Simulation summary

Compound & Symmetry & Functional & Result \\
\hline
RuTcI6 & P-31m & r2SCAN+rVV10 & unit cell volume 272.5 Å³; number of atoms in the cell 8 \\
Sr4BiSbBr2 & P21/m & DFT-HSE06 & unit cell volume (Z = 2) 605.8 Å³ \\
intermetallic MoPd$_{2}$ & Immm & DFT-r2SCAN & unit cell volume 88.80 Å³; number of atoms in the cell 6 \\
ZrMo$_{6}$S$_{8}$ (zirconium molybdenum sulfide) & P$\bar{1}$ & DFT-r2SCAN & unit cell volume 287.1 Å³; number of atoms in the cell 15 \\
PbAg$_{2}$GeO$_{4}$ & I222 & DFT-HSE06 & unit cell volume (16 atoms) 239.6 Å³ \\
In$_{3}$GaNAs$_{3}$ & R3m & DFT-PBE & unit cell volume (hexagonal axes, 24 atoms) 602.9 Å³ \\
BaFeO$_{3}$ (barium iron oxide) & R3m & r2SCAN+U & unit cell volume (hexagonal axes, 60 atoms) 790.8 Å³ \\
Lu$_{8}$NiGe$_{3}$O$_{20}$ & P1 & DFT-r2SCAN & unit cell volume 425.3 Å³; number of atoms in the cell 32; volume per atom 13.29 Å³ \\